First-principles data

According to r²SCAN, ZrZnSb2 (#38) has a colour CIELAB (L*) of 78, a colour CIELAB (a*) of -3, a colour CIELAB (b*) of 4 and a colour CIELAB (C*) of 5.

According to r²SCAN, La3Pt2Ga3 (#189) has a colour CIELAB (L*) of 81, a colour CIELAB (a*) of 3, a colour CIELAB (b*) of 14 and a colour CIELAB (C*) of 15.

According to r2SCAN+rVV10, Sr3Ir2Sb4 (C2/m) has a colour CIELAB (L*) of 74, a colour CIELAB (a*) of -1, a colour CIELAB (b*) of 5 and a colour CIELAB (C*) of 5.

According to r²SCAN, SrRhCuZn (#160) has a colour CIELAB (L*) of 78, a colour CIELAB (a*) of -2, a colour CIELAB (b*) of 3 and a colour CIELAB (C*) of 4.